Compound, Symmetry, System, lab value, Functional, Remark, Result
Zr₂V₃Al, "R3̄m, no. 166", -, -, r2SCAN meta-GGA, -, formation energy -0.14 eV atom⁻¹
K2ScSi4O10F, I4/m, -, -, r2SCAN shifted to the HSE06 gap, -, refractive index extrapolated to infinite wavelength 1.55; high-frequency dielectric constant 2.40; refractive index at 589 nm 1.56; static electronic birefringence 0.021; refractive-index anisotropy at 589 nm 0.023; Abbe's number 70
cinnabar-type mercury selenide, -, shear strain of +2.4% between the [112̄0] and [11̄00] directions, "unstrained HgSe (zinc blende, F-43m): hole mass 0.78 m_e (single value)", r2SCAN+rVV10, -, hole effective mass mh* harmonically averaged over directions 0.882 m0; median energy of optical transitions 3.695 eV; energy difference ΔE with respect to the unstrained lattice 0.719 meV per atom; τ 0.364 GPa
AgZr on an a-ZrO₂ substrate, -, -, -, r2SCAN meta-GGA, a learned potential made the glass; this method failed a lab check: effective work function on HfO₂, effective work function 3.71 eV
Fe5Ni, Cmmm, -, -, r2SCAN+rVV10, -, work of adhesion to Zn(0001) (r2SCAN+rVV10) 3.33 J/m^2
GaAl2C, P63/mmc, "Cd substituting for Al, 1 in 36", -, HSE06 hybrid DFT, -, N(E) within ~0.4 eV of EF 0.172 states/eV per atom
Ni₉IrZn₂, "P4/mmm, no. 123", -, -, r2SCAN meta-GGA, -, m(Ir) 0.77 μ_B; m(Zn) -0.04 μ_B
MgGaAlTe₄, "I4̄, no. 82", T/K = 600, -, r2SCAN+rVV10, -, a-axis lattice thermal conductivity of a single 100 nm grain 1.2 W m⁻¹ K⁻¹; lattice thermal conductivity along the b axis within a single 100 nm grain 1.2 W m⁻¹ K⁻¹; lattice thermal conductivity along the c axis within a single 100 nm grain 1.7 W m⁻¹ K⁻¹